{"formula": "SnNa₂MgTe₄", "sg": "I4̄", "case": "cell parameters taken from MgAg₂SnTe₄", "xc": "HISS+SOC", "computed band-gap energy [eV]": 2.41}
{"formula": "Pt₃Pd₅Te₁₂", "sg": "Pm", "xc": "PET-OMat-S (machine-learned potential)", "polycrystalline shear modulus in the Voigt-Reuss-Hill approximation [GPa]": 20.04, "E_Hill [GPa]": 53.15, "max. Γ phonon freq. (computed cell) [cm^-1]": 184.1, "mixing enthalpy with respect to R3̄m Pt₂Te₃ and R3̄m Pd₂Te₃ [meV atom⁻¹]": 14.01, "νH": 0.326, "longitudinal sound velocity vl (polycrystalline) [km/s]": 2.955}
{"formula": "Ag₄Zr", "sg": "C2/m", "xc": "DFT (PBEsol)", "remark": "doubtful: it relaxed to a cell whose proportions differ from the given one's by over 8%", "DOS near EF (about ±0.4 eV) [states/eV per atom]": 0.430, "polycrystalline shear modulus in the Voigt-Reuss-Hill approximation [GPa]": 35.24, "E_Hill [GPa]": 96.37, "νH": 0.367, "longitudinal sound velocity vl (polycrystalline) [km/s]": 4.116, "transverse acoustic velocity vT in polycrystalline form [km/s]": 1.886}
{"formula": "La4N2Te2Se", "sg": "C2/m", "xc": "r²SCAN+rVV10", "44 component of the elastic stiffness tensor in Voigt notation [GPa]": 17.0, "55 component of the elastic stiffness tensor in Voigt notation [GPa]": 20.8, "66 component of the elastic stiffness tensor in Voigt notation [GPa]": 40.4, "15 component of the elastic stiffness tensor in Voigt notation [GPa]": -0.9, "25 component of the elastic stiffness tensor in Voigt notation [GPa]": -5.7, "35 component of the elastic stiffness tensor in Voigt notation [GPa]": 4.8}
{"formula": "BiMnF5", "sg": "C2/c", "xc": "r²SCAN+U", "remark": "elastically unstable", "ρ [g cm⁻³]": 6.49}
{"formula": "IrScLa", "sg": "P4/nmm", "xc": "r2SCAN meta-GGA", "density of states at the Fermi energy including spin-orbit interaction [per eV per atom]": 1.05, "cohesive energy Ec including the spin-orbit interaction [eV/atom]": 5.51}
{"formula": "In₂ZnSe₃S", "sg": "P1", "xc": "r²SCAN+rVV10", "44 component of the elastic stiffness tensor in Voigt notation [GPa]": 28.5, "55 component of the elastic stiffness tensor in Voigt notation [GPa]": 28.4, "66 component of the elastic stiffness tensor in Voigt notation [GPa]": 32.8, "14 component of the elastic stiffness tensor in Voigt notation [GPa]": 0.1, "15 component of the elastic stiffness tensor in Voigt notation [GPa]": 2.6, "16 component of the elastic stiffness tensor in Voigt notation [GPa]": -3.0}
{"formula": "Al₃N₂As", "sg": "Cmc2₁", "case": "(001) biaxial strain, ε = +1.5%", "xc": "HSE06 hybrid DFT", "cell parameter a [Å]": 10.44, "b [Å]": 5.892, "unit cell dimension c [Å]": 5.325, "ρ [g cm⁻³]": 3.730, "mean distance to the closest neighbouring atom [Å]": 2.012, "d_min(N–first shell) [Å]": 1.915}
{"formula": "As₀.₃₈Se₀.₃₃Si₀.₂₉ glass", "xc": "r²SCAN with HSE06's shift", "remark": "a learned potential made the glass", "real part of the refractive index at 1550 nm": 2.762}
{"formula": "Bi₄In₂Sr₃", "sg": "Pnnm", "xc": "r²SCAN+rVV10", "distance between the nearest indium and bismuth atoms [Å]": 2.92, "distance between the nearest strontium and bismuth atoms [Å]": 3.31}
{"formula": "GaIn₃SbAs₃", "sg": "Amm2", "xc": "SevenNet-0 (machine-learned potential)", "volume [A^3/atom]": 29.7}
{"formula": "In₄BrCl₃", "sg": "Pmn2₁", "xc": "r²SCAN+rVV10", "volume [A^3/atom]": 30.3}
{"formula": "MoTe₂ (001) (P2₁/m)/ZrSiO₄ (100) (I4₁/amd) interface", "xc": "r²SCAN+rVV10", "remark": "this method failed a lab check: work of separation", "work of separation W_sep [J m⁻²]": 0.32}
{"formula": "interface between TaSi₂ and Si (111), with segregated Y", "xc": "r²SCAN with HSE06 band edges", "remark": "this method failed its lab check", "n-type barrier height [eV]": 0.27, "p-type barrier height [eV]": 0.85}
{"formula": "Hf₂Si₃S", "sg": "Cmcm", "xc": "r2SCAN meta-GGA", "compression modulus [GPa]": 140}
{"formula": "MnRb₂Cl₆", "sg": "Fm3̄m", "case": "noncollinear tetrahedral spin configuration", "xc": "HSE06 hybrid DFT", "remark": "doubtful: the k-mesh, or the interpolation on it, may be too coarse", "energy difference ΔE with respect to the FM-initialised solution [meV per Mn atom]": -15.75}
{"formula": "ZnPb₅S₅Te", "sg": "Cm", "xc": "DFT (PBEsol)", "volume [A^3/atom]": 26.5}
{"formula": "α-WB", "case": "(101) slab, top layer B, then B", "xc": "r2SCAN meta-GGA", "work function φ [eV]": 4.85}
{"formula": "GaZnIrCa", "sg": "C2/m", "xc": "r2SCAN meta-GGA", "44 component of the elastic stiffness tensor in Voigt notation [GPa]": 57.2, "55 component of the elastic stiffness tensor in Voigt notation [GPa]": 28.3, "66 component of the elastic stiffness tensor in Voigt notation [GPa]": 37.3, "15 component of the elastic stiffness tensor in Voigt notation [GPa]": -9.2, "25 component of the elastic stiffness tensor in Voigt notation [GPa]": 0.5, "35 component of the elastic stiffness tensor in Voigt notation [GPa]": 13.2}
{"formula": "MgB₁₂C₂", "sg": "Imma", "case": "holes in the valence band", "xc": "r²SCAN + spin-orbit coupling", "Seebeck coefficient α for a doping density of 1e+18/cm³ at 300 K [μV/K]": 528, "Seebeck coefficient α for a doping density of 1e+19/cm³ at 300 K [μV/K]": 330, "Seebeck coefficient α for a doping density of 1e+20/cm³ at 300 K [μV/K]": 144, "Seebeck coefficient α for a doping density of 1e+21/cm³ at 300 K [μV/K]": 94}
{"formula": "Nb₅Ta₃", "sg": "P4/mmm", "case": "(001) slab, top layer Nb, then Ta, Nb and Ta", "xc": "r2SCAN meta-GGA", "work function φ [eV]": 3.62}
{"formula": "PaBr₄", "sg": "I4₁/amd", "xc": "r²SCAN+rVV10 and HSE06", "remark": "has imaginary modes", "highest polar LO phonon frequency [cm^-1]": 213}
{"formula": "AgPd₂Ca₃", "sg": "Cmmm", "xc": "r2SCAN meta-GGA", "Drude plasma frequency [eV]": 4.92, "rms Fermi velocity ⟨v_F²⟩^(1/2) [×10⁵ m/s]": 8.81, "bulk resistivity × electron mean free path [×10⁻¹⁶ Ω m²]": 18.8, "lowest plasma frequency ωp [eV]": 4.78, "Drude plasma energy (maximum over directions) [eV]": 5.01, "electrical resistivity times electron mean free path (ρ·λ) for transport along the best axis [×10⁻¹⁶ Ω m²]": 17.3}
{"formula": "HgTlKSe₂", "sg": "Pccm", "xc": "r²SCAN+rVV10", "effective mass of holes in the b direction [m₀]": 0.70, "effective hole mass parallel to a [m₀]": 1.1, "hole eff. mass (c direction) [m₀]": 1.9}
{"formula": "orthorhombic TiGd₂O₅", "xc": "r2SCAN meta-GGA", "rms atomic displacement of gadolinium per Cartesian direction at 0 K [Å]": 0.031, "rms atomic displacement of titanium per Cartesian direction at 0 K [Å]": 0.037, "rms atomic displacement of oxygen per Cartesian direction at 0 K [Å]": 0.056}
{"formula": "Nb₃Te₄ (101̄0) (P6₃/m)/Si (100) (Fd3̄m) interface", "xc": "r²SCAN+rVV10", "minimum atom–atom distance between film and substrate [Å]": 2.51, "interface dipole potential step ΔV [eV]": -1.42}
{"formula": "Mo₃W", "sg": "P4/nmm", "xc": "DFT-LDA", "remark": "doubtful", "DOS near EF (about ±0.2 eV) [states/eV per atom]": 0.534}
{"formula": "AlScTe₃", "sg": "Cmc2₁", "xc": "the study of doping limits (r²SCAN+rVV10, against HSE06's band edges)", "depth of the n-type pinning level below the bottom of the conduction band [eV]": -0.12, "p-type dopability limit above the valence band edge [eV]": -0.33}
{"formula": "LuScPdB₃C₃Bi", "sg": "R3", "xc": "HSE06 hybrid DFT", "remark": "without spin-orbit coupling", "computed band-gap energy [eV]": 0.29}
{"formula": "Ti₂AlCs₃O₇", "sg": "C2/c", "xc": "r²SCAN shifted to the HSE06 gap", "index of refraction for 589 nm light polarized perpendicular to the bc-plane": 1.72, "index of refraction for b-polarized light (589 nm)": 1.73, "refractive index along the c axis at 589 nm": 1.79}
{"formula": "Fe₁₂Sc", "sg": "I4/mmm", "xc": "r²SCAN + spin-orbit coupling", "m_orb(Sc) for M ∥ c [Bohr magnetons]": -0.003, "scandium orbital moment m_orb for S ∥ a [Bohr magnetons]": -0.005}
{"formula": "Mg2IrCu", "sg": "Fm-3m", "xc": "r2SCAN meta-GGA", "unscreened Drude ħω_p [eV]": 6.34, "energy of the lowest plasmon mode [eV]": 15.06, "−ε1/ε2 at 633 nm": 0.84, "solar-weighted absorptance of an optically thick sample [%]": 28, "visible light transmission (VLT) through a 10 nm film [%]": 32, "average interband dielectric loss factor ε″ over the 800–2500 nm band": 38}